Computed values

Calculations on a neutral Fe vacancy in Sc2Fe3Si5 (P4/mnc) (site 8h at 0.36 0.62 0, Fe-rich) with r²SCAN yield a unrelaxed formation energy of 2.07 eV and a change of net moment of 0.6 μB.